DFT results

* RaP<sub>2</sub>O<sub>6</sub> in No. 162: PET-MAD-S 1.6 (machine-learned potential) conventional cell volume (Z = 1) 110.3 Å³, volume per atom 12.25 Å³
* VMnB<sub>3</sub> in No. 63: r²SCAN conventional cell volume (Z = 4) 165.4 Å³
* Sc<sub>2</sub>TlC in No. 194: r2SCAN+rVV10 conventional cell volume (8 atoms) 147.5 Å³, volume per atom 18.44 Å³
* Sc<sub>4</sub>Pd<sub>4</sub>Cu<sub>4</sub>Ga<sub>2</sub>AlIn in No. 121: GGA-PBEsol conventional cell volume (32 atoms) 494.8 Å³, volume per atom 15.46 Å³
* YInGaSn in No. 47: r²SCAN conventional cell volume 93.16 Å³, number of formula units Z 1
* Ta<sub>3</sub>NbRu in No. 12: r²SCAN conventional cell volume (20 atoms) 340.8 Å³, volume per atom 17.04 Å³
* Sb<sub>2</sub>SiO<sub>5</sub> in No. 36: HSE conventional cell volume 445.1 Å³, number of formula units Z 4
* BiSc<sub>3</sub>SeTe<sub>5</sub> in No. 8: PET-OMAD-S+D3(BJ) (machine-learned potential) conventional cell volume (20 atoms) 520.2 Å³, volume per atom 26.01 Å³
* columbite magnesium metaniobate: MACE-MPA-0 (machine-learned potential) conventional cell volume 430.8 Å³, number of formula units Z 4
* K<sub>3</sub>CoS<sub>3</sub> in No. 12: GGA-PBE conventional cell volume (Z = 4) 796.6 Å³
* Mn<sub>4</sub>P<sub>3</sub> in No. 12: r²SCAN conventional cell volume 380.2 Å³, number of formula units Z 4, volume per atom 13.58 Å³
* MoNb<sub>2</sub>N<sub>3</sub> in No. 164: PET-OMat-S (machine-learned potential) conventional cell volume (Z = 1) 64.39 Å³
* ZrV<sub>2</sub>B<sub>6</sub> in No. 191: r²SCAN conventional cell volume (Z = 1) 77.13 Å³
* tetrabromophosphonium tribromide in No. 62: r2SCAN+rVV10 conventional cell volume 1026 Å³, number of formula units Z 4
* KCrF3 in I4/mcm: r2SCAN+U conventional cell volume 293.2 Å³, number of formula units Z 4
* L21 Pd<sub>2</sub>HfAl: r²SCAN conventional cell volume (Z = 4) 259.5 Å³
* KNaLiSb in No. 160: MACE-MPA-0 (machine-learned potential) conventional cell volume (hexagonal axes, 12 atoms) 395.2 Å³, volume per atom 32.93 Å³
* SrAuP in P-6m2: BEEF-vdW conventional cell volume 216.3 Å³, number of atoms in the cell 9
* GdCu<sub>8</sub>Cd<sub>3</sub>GaGe<sub>3</sub>Te<sub>4</sub>Se<sub>12</sub> in No. 8: r2SCAN+rVV10 conventional cell volume 1542 Å³, number of atoms in the cell 64
* BaCaRuO<sub>4</sub> in No. 107: GGA-PBE conventional cell volume 197.1 Å³, number of atoms in the cell 14
* CaGe2Bi2 in P-3: r²SCAN conventional cell volume (Z = 16) 2378 Å³
* Ba<sub>3</sub>SrCu<sub>2</sub>Se<sub>4</sub> in No. 1: r²SCAN conventional cell volume 2457 Å³, number of formula units Z 8
* Al3Te2 in R-3m: BEEF-vdW conventional cell volume (hexagonal axes, 15 atoms) 372.2 Å³
* RuIr<sub>2</sub>O<sub>7</sub> in No. 14: r2SCAN+rVV10 conventional cell volume (Z = 4) 418.8 Å³
* gold in No. 225: GGA-PBEsol conventional cell volume (4 atoms) 67.99 Å³
* Pd<sub>2</sub>Cd in No. 12: PET-OMat-S (machine-learned potential) conventional cell volume (Z = 4) 201.5 Å³
* Na<sub>2</sub>PdPtP<sub>2</sub>S<sub>8</sub> in No. 69: HSE12 conventional cell volume 1359 Å³, number of atoms in the cell 56
* ZrTiS<sub>4</sub> in No. 119: PW91 conventional cell volume 270.5 Å³, number of formula units Z 2, volume per atom 22.54 Å³
* zirconium monosilicide in No. 216: vdW-DF-cx conventional cell volume 220.2 Å³, number of formula units Z 4
* rock-salt calcium monotelluride in No. 225: GGA-PBEsol conventional cell volume 249.1 Å³, number of formula units Z 4
* Rb<sub>3</sub>TaSe<sub>3</sub>Te in No. 36: GGA-PBEsol conventional cell volume 1170 Å³, number of formula units Z 4
* Cd<sub>2</sub>ScPd<sub>2</sub> in No. 12: r²SCAN conventional cell volume (Z = 2) 178.8 Å³